K2Li14Pb3O14 (space group Immm) by r²SCAN → energy offset between the first and second valence bands 0.00 eV
BiIrSe (space group P213) by r²SCAN → energy offset between the first and second valence bands 0.25 eV